hexagonal La<sub>2</sub>Zn<sub>6</sub>Ge<sub>3</sub> in P-62m, no. 189 | HSE06+SOC | undoped Seebeck coefficient at 300 K in the density-of-states scattering model: 11 uV/K | undoped Seebeck coefficient at 600 K in the density-of-states scattering model: 12 uV/K | undoped Seebeck coefficient at 900 K in the density-of-states scattering model: 10 uV/K
orthorhombic Ca<sub>5</sub>Al<sub>2</sub>P<sub>6</sub> in Pbam, no. 55 | r2SCAN+SOC (remark: The undoped crystal's own electrons and holes change the coefficient by 10 μV/K or more up to 10¹⁹ per cm³ at 900 K, and the second set's often at heavier doping and lower temperature too. Those values hang on the gap, and on giving electrons and holes the same relaxation time. r2SCAN usually makes a gap too narrow. HSE06 gives these bands a gap of 1.19 eV) | undoped Seebeck coefficient at 600 K in the density-of-states scattering model: -368 uV/K | undoped Seebeck coefficient at 900 K in the density-of-states scattering model: -138 uV/K
half-Heusler MgCuBi | r2SCAN+SOC (remark: The undoped crystal's own electrons and holes change the coefficient by 10 μV/K or more up to 10²¹ per cm³ at 300 K, up to 10²¹ at 600 K and up to 10²¹ at 900 K, and the second set's often at heavier doping and lower temperature too. Those values, of which some even have their sign reversed, hang on the overlap, and on giving electrons and holes the same relaxation time. r2SCAN can close a real gap. HSE06 gives these bands no gap) | undoped Seebeck coefficient at 300 K in the density-of-states scattering model: -2 uV/K | undoped Seebeck coefficient at 600 K in the density-of-states scattering model: -4 uV/K | undoped Seebeck coefficient at 900 K in the density-of-states scattering model: -6 uV/K
Y3WB7 in Cmcm | r2SCAN+SOC (remark: The undoped crystal's own electrons and holes change the coefficient by 10 μV/K or more up to 10²¹ per cm³ at 300 K, up to 10²¹ at 600 K and up to 10²¹ at 900 K, and the second set's often at heavier doping and lower temperature too. Those values, of which some even have their sign reversed, hang on the overlap, and on giving electrons and holes the same relaxation time. r2SCAN can close a real gap. HSE06 gives these bands no gap) | undoped Seebeck coefficient at 300 K in the density-of-states scattering model: 9 uV/K | undoped Seebeck coefficient at 600 K in the density-of-states scattering model: 5 uV/K | undoped Seebeck coefficient at 900 K in the density-of-states scattering model: -2 uV/K
monoclinic Ca<sub>3</sub>AsP in P2<sub>1</sub>/c, no. 14 | r2SCAN+SOC (remark: The undoped crystal's own electrons and holes change the coefficient by 10 μV/K or more up to 10¹⁸ per cm³ at 900 K, and the second set's often at heavier doping and lower temperature too. Those values hang on the gap, and on giving electrons and holes the same relaxation time. r2SCAN usually makes a gap too narrow. HSE06 gives these bands a gap of 1.48 eV) | undoped Seebeck coefficient at 600 K in the density-of-states scattering model: -343 uV/K
orthorhombic Ag<sub>3</sub>SbS<sub>4</sub> in Pmn2<sub>1</sub>, no. 31 | r2SCAN+SOC (remark: The undoped crystal's own electrons and holes change the coefficient by 10 μV/K or more up to 10¹⁸ per cm³ at 600 K and up to 10¹⁹ at 900 K, and the second set's often at heavier doping and lower temperature too. Those values, of which some even have their sign reversed, hang on the gap, and on giving electrons and holes the same relaxation time. r2SCAN usually makes a gap too narrow. HSE06 gives these bands a gap of 1.20 eV) | undoped Seebeck coefficient at 300 K in the density-of-states scattering model: -843 uV/K | undoped Seebeck coefficient at 600 K in the density-of-states scattering model: -408 uV/K | undoped Seebeck coefficient at 900 K in the density-of-states scattering model: -259 uV/K
stibnite antimony trisulfide in Pnma, no. 62 | HSE06+SOC | undoped Seebeck coefficient at 900 K in the density-of-states scattering model: -573 uV/K
Li2Si in R-3m | HSE06+SOC | undoped Seebeck coefficient at 300 K in the density-of-states scattering model: -1 uV/K | undoped Seebeck coefficient at 600 K in the density-of-states scattering model: -2 uV/K | undoped Seebeck coefficient at 900 K in the density-of-states scattering model: -2 uV/K
tetragonal Zn<sub>2</sub>SnSiP<sub>4</sub> in I-4, no. 82 | HSE06+SOC | undoped Seebeck coefficient at 900 K in the density-of-states scattering model: -410 uV/K
monoclinic InSb<sub>3</sub>S<sub>6</sub> in P2<sub>1</sub>/m, no. 11 | HSE06+SOC | undoped Seebeck coefficient at 900 K in the density-of-states scattering model: -862 uV/K
DyPt3B in P4mm | hybrid DFT (HSE06) | undoped Seebeck coefficient at 300 K in the density-of-states scattering model: 5 uV/K | undoped Seebeck coefficient at 600 K in the density-of-states scattering model: 4 uV/K | undoped Seebeck coefficient at 900 K in the density-of-states scattering model: 3 uV/K
monoclinic Cu<sub>2</sub>ZrTeSe<sub>2</sub> in C2/m, no. 12 | r2SCAN+SOC (remark: The undoped crystal's own electrons and holes change the coefficient by 10 μV/K or more up to 10¹⁸ per cm³ at 300 K, up to 10¹⁹ at 600 K and up to 10²⁰ at 900 K, and the second set's often at heavier doping and lower temperature too. Those values hang on the gap, and on giving electrons and holes the same relaxation time. r2SCAN usually makes a gap too narrow. HSE06 gives these bands a gap of 0.57 eV) | undoped Seebeck coefficient at 300 K in the density-of-states scattering model: 303 uV/K | undoped Seebeck coefficient at 600 K in the density-of-states scattering model: 196 uV/K | undoped Seebeck coefficient at 900 K in the density-of-states scattering model: 153 uV/K